First-principles data

r2SCAN run on amorphous WCuFe (atomic ratio W:Cu:Fe = 58:25:17) (remark: a learned potential made the glass; some cells are partly ordered) finished: harmonic phonon specific heat at 100 K = 0.125 J/g·K, harmonic phonon specific heat at 150 K = 0.154 J/g·K, harmonic phonon specific heat at 200 K = 0.168 J/g·K, harmonic phonon specific heat at 250 K = 0.175 J/g·K, harmonic phonon specific heat at 300 K = 0.179 J/g·K, harmonic phonon specific heat at 400 K = 0.183 J/g·K